{"formula": "NiTa3S6", "sg": "P6322", "xc": "r²SCAN", "largest spin moment within a sphere [μB]": 1.19, "mean spin splitting in the top 1 eV of filled states [eV]": 0.027, "mean spin splitting in the bottom 1 eV of empty states [eV]": 0.012, "largest spin polarisation of a current [%]": 0.0, "best other order less best altermagnet [meV per magnetic atom]": 4.9}
{"formula": "CaMnGa4", "sg": "Pmma, #51", "xc": "r²SCAN", "largest spin moment within a sphere [μB]": 2.81}
{"formula": "Ti8Si2Sb", "sg": "C2/m, #12", "xc": "r²SCAN", "largest spin moment within a sphere [μB]": 0.86}
{"formula": "AcFePtO6", "sg": "P312, #149", "xc": "r2SCAN+U", "largest spin moment within a sphere [μB]": 2.83}